Simulation summary

[r2SCAN+rVV10] rubidium indium uranium bromide (RbIn2UBr8) [P2/m]: volume of the conventional unit cell (Z = 1) = 445.0 Å³
[GGA-PBEsol] NaMg2AlSeS3 [Cm]: conventional cell volume = 372.3 Å³, number of atoms in the cell = 16
[r2SCAN+rVV10] CuB11S12O54 [P1]: cell volume (Z = 1) = 836.9 Å³, volume per atom = 10.73 Å³
[GGA-PBEsol] B2 RuAl: conventional cell volume = 26.46 Å³, number of formula units Z = 1
[GGA-PBEsol] rock-salt VC [Fm-3m]: unit-cell volume = 69.91 Å³, number of formula units Z = 4, volume per atom = 8.738 Å³
[r2SCAN+rVV10] CsTaSeF4 [P4/m]: conventional cell volume = 148.0 Å³, number of formula units Z = 1
[GGA-PBEsol] Sr2Ag2In [C2/c]: cell volume (20 atoms) = 545.5 Å³
[TM] Cu5ZnSe [P4/mmm]: unit cell volume (7 atoms) = 93.01 Å³